[r2SCAN+U] Ca2LaMn3O9 in Pnma: magnetization = 0.71 T, electron spin polarisation at ε_F = 100 %
[DFT-r2SCAN] Be13Ce in Fm-3c: magnetization = 0.070 T, electron spin polarisation at ε_F = 48 %
[r2SCAN+rVV10] Cr4MnZnTe8 in F-43m: magnetization = 0.53 T
[DFT-r2SCAN] Li2PaMoO6 in P-1: magnetization = 0.10 T
[DFT-r2SCAN] FeWNb2 in P4/mmm: magnetization = 0.23 T, electron spin polarisation at ε_F = 27 %
[DFT-r2SCAN] SnRuY4 in C2/c: magnetization = 0.041 T, electron spin polarisation at ε_F = 8 %
[DFT-r2SCAN] OsCrCaP2 in I-4m2: magnetization = 0.39 T, electron spin polarisation at ε_F = 24 %
[r2SCAN+rVV10] PuCuCsCl6 in C2: magnetization = 0.16 T, electron spin polarisation at ε_F = 100 %